Si2TeS3 (C2, no. 5)
functional: SevenNet-l3i5 (machine-learned potential)
unit-cell volume: 316.1 Å³
number of formula units Z: 2
volume per atom: 26.34 Å³

NbZr3Ti2N6 (P-3m1, no. 164)
functional: r2SCAN meta-GGA
volume of the conventional unit cell (Z = 1): 131.8 Å³

SrZnSi (P63/mmc)
functional: DFT (PBE)
unit cell volume: 144.9 Å³
number of atoms in the cell: 6
volume per atom: 24.15 Å³

MgSiO3 post-perovskite (Cmcm, no. 63)
functional: rigid-ion Morse (force field)
conventional cell volume: 174.0 Å³
number of formula units Z: 4

Nb3Mn5Co3Zn (P3m1, no. 156)
functional: PET-OMat-S (machine-learned potential)
unit-cell volume: 153.5 Å³
number of formula units Z: 1

Sr4Sn2Si3Ge (Cm, no. 8)
functional: DFT (PBEsol)
unit cell volume (20 atoms): 526.8 Å³

Au2BiGaO4 (P-3m1)
functional: MACE-MPA-0 (machine-learned potential)
unit cell volume (Z = 1): 124.1 Å³
volume per atom: 15.51 Å³

Hf2ZrCo2Ga6 (Pmmn)
functional: DFT (PBE)
cell volume V: 353.3 Å³
number of atoms in the cell: 22